Within r²SCAN with the coupling to phonons, Sc$_{5}$SiSe$_{4}$ (I4/m) is found to have an electronic heat capacity coefficient calculated with r2SCAN, after any correction for spin-orbit interaction of 15.66 mJ/(mol K²).